Computed values

| compound | space group | functional | remark | magnetic moment per formula unit [μB] |
|---|---|---|---|---|
| AgCrGe2O6 | C2/c, No. 15 | PBE+U | another spin order may be lower | 3.0 |
| Lu2Mo4O15 | P2_1/c, No. 14 | r²SCAN | - | 0.00 |
| CoPtFe | Imm2, No. 44 | DFT-LDA | - | 4.62 |
| HfFeCd4 | F-43m, No. 216 | mBEEF | not the ground state | 1.52 |
| Fe4CoSn2 | R-3m, No. 166 | r²SCAN | another spin order may be lower | 11.14 |
| CaEuFe4Si4 | Cmmm | r²SCAN | doubtful: it relaxed to a cell whose proportions differ from the given one's by over 8%; another spin order may be lower | 15.23 |
| BiInF6 | R-3, No. 148 | r2SCAN+rVV10 | - | 0.00 |
| Fe2VSn | Fm-3m, No. 225 | r²SCAN | in its own antiferromagnetic order | 0.00 |
| AgCuIn2Te4 | I-42m, No. 121 | r2SCAN+rVV10 | - | 0.00 |
| Li2ScAlS4 | C2, No. 5 | r²SCAN | - | 0.00 |
| NiPdPt2 | P4/mmm, No. 123 | r²SCAN | - | 2.06 |
| Mn2Pd | Pmma, No. 51 | r²SCAN | - | 0.00 |
| NiZnAs | P-43m, No. 215 | r²SCAN | - | 0.00 |
| NaAl(AsO4)F | C2/c, No. 15 | r²SCAN | - | 0.00 |
| NaLi2MgAlS4 | P21 | r2SCANh | - | 0.00 |
| olivine lithium iron phosphate | - | BLYP | not the ground state | 4.00 |